First-principles data

Mg3WO6 (space group R-3) by r2SCAN with the gap of HSE06, with independent particles => n<sub>max</sub> at 450 nm 2.08